compound	symmetry	functional	upper bound over lower bound of the lowest forbidden phonon frequency range (DFT-r2SCAN, 1 if there is none)	vibrational zero-point energy at the r²SCAN level [meV per atom]	r2SCAN vibrational entropy at 298 K [J/(mol K)]
SnGeSi2	I-42d	r2SCAN, harmonic	1.47	44.5	110.4
Al8BeZn3O16	I-42d, no. 122	r2SCAN, harmonic	1	87.0	339